First-principles data

compound  symmetry  case  theory  remark  result
BaAl2Te4  P4/nbm  interstitial Al  DD-RSH-CAM  further charges may be stable  (+1/+2) thermodynamic transition level above the valence band edge 0.31 eV; (+1/+2) thermodynamic transition level below the conduction band edge 2.29 eV; (0/+1) thermodynamic transition level above the valence band edge 2.41 eV; donor ionization energy (0/+1) 0.20 eV
BaAgSb  P63/mmc  K substitutional on Ba  r²SCAN+rVV10 with HSE06 band edges  Its formation energy is below zero at every Fermi level, so either the crystal takes up this defect in bulk, or a competing phase that would limit it isn't listed  acceptor ionization energy (-1/0) 0.01 eV; (-1/0) thermodynamic transition level below the conduction band edge 0.50 eV
WZ AlAs  -  C substitutional on As  HSE06  -  acceptor ionization energy (-1/0) 0.09 eV; (-1/0) thermodynamic transition level below the conduction band edge 2.30 eV
Ca3TeO6  P21/c  interstitial H  DD-RSH-CAM  -  (-1/+1) thermodynamic transition level above the valence band edge 5.39 eV; (-1/+1) thermodynamic transition level below the conduction band edge 1.89 eV
Zn2Ti3O8  P4332  Al on Zn's site  r²SCAN with HSE06 band edges  further charges may be stable  (0/+1) thermodynamic transition level above the valence band edge 4.02 eV; donor ionization energy (0/+1) 0.39 eV
HfZrO4  Pc  oxygen–zirconium divacancy, ordered mixed crystal  HSE06  the host may rearrange around v_O–v_Zr(+1); the host may rearrange around v_O–v_Zr(0)  (0/+1) thermodynamic transition level above the valence band edge 1.35 eV; donor ionization energy (0/+1) 4.23 eV
Hg2P2Se6  C2/c  N on Se's site, site 8f at 0.13 0.2 0.61  r²SCAN+rVV10 with HSE06 band edges  further charges may be stable  acceptor ionization energy (-1/0) 0.42 eV; (-1/0) thermodynamic transition level below the conduction band edge 1.47 eV
amorphous HfO2  -  interstitial Ag, mean over sites  r2SCAN  the same calculation in HSE06 failed its lab check; a learned potential made the glass  (+1/+2) thermodynamic transition level above the valence band edge 0.25 eV; (0/+1) thermodynamic transition level above the valence band edge 3.63 eV; acceptor ionization energy (-1/0) 3.19 eV; (-1/+1) thermodynamic transition level above the valence band edge 3.41 eV